Calculations on Rb2ZrF6 [P-3m1] with DFT-r2SCAN yield a DOS effective mass md* of the conduction band of 6.3 m0, an electron effective density of states (Nc) at 300 K of 4e+20 per cm³, a spacing of the two lowest CBs of 0.04 eV, a hole mass of 14 m0, a density of states effective mass of holes of 29 m0 and an effective DOS Nv (T = 300 K) of 4e+21 per cm³.
With DFT-r2SCAN, we obtain for the crystalline TiAlC₂/amorphous ZrO₂ interface (remark: a learned potential made the glass) a work function of the metal surface exposed by separating the interface of 4.244 eV and an ideal work of separation with unrelaxed surfaces of 3.578 J/m2.
With r²SCAN+rVV10, we obtain for CsTlTcCl₆ [P3̄1c, trigonal] a Weiss temperature θW of -36 K.
Calculations on Er₂RuIn [P4/mmm, tetragonal] with DFT-r2SCAN yield a R at λ = 450 nm of 49 %, a R at λ = 550 nm of 48 %, a R at λ = 633 nm of 51 % and a R at λ = 650 nm of 52 %.
With DFT-HSE06, we obtain for NaFe₂Mo₃O₁₂ [P1̄, triclinic] a calculated minimum direct band gap of 0.96 eV.
With DFT-r2SCAN, we obtain for Pd₄CuAl [Cmmm, orthorhombic] an enthalpy of formation of -0.50 eV per atom.
With DFT-r2SCAN, we obtain for Ca₂ZrSnO₆ [R3, rhombohedral] (remark: signs depend on the cell's orientation) a piezoelectric coefficient e11 of 0.02 C/m², a piezoelectric coefficient e14 of 0.07 C/m², a piezoelectric coefficient e15 of 0.59 C/m², a piezoelectric coefficient e22 of 0.10 C/m², a piezoelectric coefficient e31 of -0.11 C/m² and a piezoelectric coefficient e33 of 2.00 C/m².
With DFT-r2SCAN, we obtain for Ga₂Se₂S [Cc, monoclinic] (temp. 300 K) a phonon thermal conductivity in the a direction inside one 100 nm grain of 2.1 W/m-K, a phonon thermal conductivity in the b direction inside one 100 nm grain of 1.8 W/m-K and a κL along c in a single 100 nm grain of 3.0 W/m-K.
Calculations on Cs₂RbPdO₂ [Pnnm, orthorhombic] with r²SCAN+rVV10 yield an average electron effective mass of 12.00 m0.
Calculations on amorphous Al62La38 oxide with r²SCAN+rVV10 (remark: a learned potential made the glass) yield an electronic dielectric constant of 3.36 and a zero-frequency dielectric constant of 14.7.
With DFT-r2SCAN, we obtain for a (100)-oriented Ru₂Ir₂Si₃As surface [P2₁/c, monoclinic] a H₂O adsorption energy ΔE_ads in the molecular state from r2SCAN of -0.52 eV.
With r²SCAN+rVV10, we obtain for La2Y3Se4 [Immm] a g(EF) of 0.58 per eV per atom.
With DFT-HSE06, we obtain for Sr₂BiSbO₆ [C2/m, monoclinic] a calculated electronic band gap of 3.16 eV.
Calculations on Hᵢ in HgCd₃S₄ [P4̄3m, cubic] (in the growth regime where the defect forms most readily) with r²SCAN+rVV10 with HSE06 band edges yield a defect formation energy of the +1 charge state for EF at the valence band edge of 0.04 eV, a defect formation energy of the 0 charge state for EF at the valence band edge of 1.69 eV and a defect formation energy of the -1 charge state for EF at the valence band edge of 3.96 eV.
With DFT-r2SCAN, we obtain for Cu2HfTe3 [C2/m] a κ_lat along the a axis at 300 K from the phonon Boltzmann equation in r2SCAN of 2.10 W/m-K, a κph(300 K) parallel to b from the Peierls–Boltzmann equation at the r²SCAN level of 3.46 W/m-K, a c-axis lattice thermal conductivity at 300 K from the Boltzmann transport equation with r2SCAN of 1.57 W/m-K, a MFP below which phonons contribute 50% of κ_lat at 300 K (r²SCAN, BTE) of 54.1 nm, an isotope-pure κph at T = 300 K, averaged over directions (BTE, r2SCAN) of 2.41 W/m-K and a four-phonon scattering rate of heat-carrying phonons normalized to their total rate at 300 K (Boltzmann equation, r2SCAN functional) of 7.7 %.
Calculations on Ca3CuAl3Si2 [P-62m] with DFT-r2SCAN yield a bulk resistivity times mean free path along the axis where the product is largest of 42.9 ×10⁻¹⁶ Ω m².